First-principles data

crystal; space group; method; remark; ΔH_mix relative to AgInTe2 (Pmn21) and CuInTe2 (Pmn21) [meV/atom]
Cu3AgIn4Te8; Cm; hybrid DFT (HSE06); doubtful: it includes the strain energy of another functional's geometry; 2.318